DFT results

1. niobium bismuth oxide glass (Nb0.71Bi0.29O2.21): r²SCAN+rVV10 (remark: a learned potential made the glass) c_v (harmonic, 500 K) 0.441 kJ/(kg K), c_v (harmonic, 600 K) 0.455 kJ/(kg K)
2. S-Te-Ge glass (27 at.% Te and 8 at.% Ge, balance S): r²SCAN+rVV10 (remark: a learned potential made the glass) c_v (harmonic, 100 K) 0.247 kJ/(kg K), c_v (harmonic, 150 K) 0.303 kJ/(kg K), c_v (harmonic, 200 K) 0.337 kJ/(kg K), c_v (harmonic, 250 K) 0.358 kJ/(kg K), c_v (harmonic, 300 K) 0.371 kJ/(kg K), c_v (harmonic, 400 K) 0.386 kJ/(kg K)
3. silicon boron zinc oxide glass (Si0.61B0.32Zn0.07O1.77): r²SCAN+rVV10 (remark: a learned potential made the glass) c_v (harmonic, 500 K) 0.984 kJ/(kg K), c_v (harmonic, 600 K) 1.06 kJ/(kg K)
4. amorphous Ta54Si18Hf17Al11 oxide: r²SCAN+rVV10 (remark: a learned potential made the glass) c_v (harmonic, 100 K) 0.138 kJ/(kg K), c_v (harmonic, 150 K) 0.204 kJ/(kg K), c_v (harmonic, 200 K) 0.256 kJ/(kg K), c_v (harmonic, 250 K) 0.297 kJ/(kg K), c_v (harmonic, 300 K) 0.329 kJ/(kg K), c_v (harmonic, 400 K) 0.373 kJ/(kg K)
5. amorphous Zr47Al31Hf11Y11 oxynitride with 12% N: r²SCAN+rVV10 (remark: a learned potential made the glass) c_v (harmonic, 500 K) 0.550 kJ/(kg K), c_v (harmonic, 600 K) 0.571 kJ/(kg K)
6. glassy Cu-Y-Ti (23 at.% Y and 13 at.% Ti, balance Cu): r²SCAN (remark: a learned potential made the glass) c_v (harmonic, 100 K) 0.259 kJ/(kg K), c_v (harmonic, 150 K) 0.311 kJ/(kg K), c_v (harmonic, 200 K) 0.335 kJ/(kg K), c_v (harmonic, 250 K) 0.347 kJ/(kg K), c_v (harmonic, 300 K) 0.354 kJ/(kg K), c_v (harmonic, 400 K) 0.361 kJ/(kg K)
7. Ge-Te-Se glass (39 at.% Te and 16 at.% Se, balance Ge): r²SCAN+rVV10 (remark: a learned potential made the glass) c_v (harmonic, 100 K) 0.199 kJ/(kg K), c_v (harmonic, 150 K) 0.229 kJ/(kg K), c_v (harmonic, 200 K) 0.242 kJ/(kg K), c_v (harmonic, 250 K) 0.249 kJ/(kg K), c_v (harmonic, 300 K) 0.253 kJ/(kg K), c_v (harmonic, 400 K) 0.257 kJ/(kg K)
8. Si41.4O10N48.6 glass: r²SCAN+rVV10 (remark: a learned potential made the glass) c_v (harmonic, 500 K) 0.955 kJ/(kg K), c_v (harmonic, 600 K) 1.03 kJ/(kg K)
9. Si0.154C0.846:H glass (35 at.% H, ρ = 2.283 g/cm³): r²SCAN+rVV10 (remark: a learned potential made the glass; the glass is under strong stress) c_v (harmonic, 100 K) 0.188 kJ/(kg K), c_v (harmonic, 150 K) 0.360 kJ/(kg K), c_v (harmonic, 200 K) 0.536 kJ/(kg K), c_v (harmonic, 250 K) 0.709 kJ/(kg K), c_v (harmonic, 300 K) 0.876 kJ/(kg K), c_v (harmonic, 400 K) 1.17 kJ/(kg K)
10. hafnium aluminum zirconium oxide glass (Hf0.59Al0.29Zr0.12O1.855): r²SCAN+rVV10 (remark: a learned potential made the glass) c_v (harmonic, 500 K) 0.406 kJ/(kg K), c_v (harmonic, 600 K) 0.422 kJ/(kg K)
11. glassy Ni-P (16 at.% P, balance Ni): r²SCAN (remark: a learned potential made the glass) c_v (harmonic, 500 K) 0.443 kJ/(kg K), c_v (harmonic, 600 K) 0.448 kJ/(kg K)
12. amorphous P10Se60Te30: r²SCAN+rVV10 (remark: a learned potential made the glass) c_v (harmonic, 100 K) 0.207 kJ/(kg K), c_v (harmonic, 150 K) 0.238 kJ/(kg K), c_v (harmonic, 200 K) 0.253 kJ/(kg K), c_v (harmonic, 250 K) 0.262 kJ/(kg K), c_v (harmonic, 300 K) 0.267 kJ/(kg K), c_v (harmonic, 400 K) 0.273 kJ/(kg K)
13. Hf-Al-Ta-O glass (cation ratio Hf:Al:Ta = 51:29:20): r²SCAN+rVV10 (remark: a learned potential made the glass) c_v (harmonic, 100 K) 0.128 kJ/(kg K), c_v (harmonic, 150 K) 0.194 kJ/(kg K), c_v (harmonic, 200 K) 0.248 kJ/(kg K), c_v (harmonic, 250 K) 0.289 kJ/(kg K), c_v (harmonic, 300 K) 0.321 kJ/(kg K), c_v (harmonic, 400 K) 0.362 kJ/(kg K)
14. lanthanum hafnium aluminum oxide glass (La0.49Hf0.31Al0.2O1.655): r²SCAN+rVV10 (remark: a learned potential made the glass) c_v (harmonic, 500 K) 0.386 kJ/(kg K), c_v (harmonic, 600 K) 0.397 kJ/(kg K)
15. amorphous Sn76Zn14In10 oxide: r²SCAN+rVV10 (remark: a learned potential made the glass) c_v (harmonic, 500 K) 0.449 kJ/(kg K), c_v (harmonic, 600 K) 0.463 kJ/(kg K)
16. Te-As-S-Ge glass (30 at.% As, 16 at.% S and 11 at.% Ge, balance Te): r²SCAN+rVV10 (remark: a learned potential made the glass) c_v (harmonic, 500 K) 0.270 kJ/(kg K), c_v (harmonic, 600 K) 0.272 kJ/(kg K)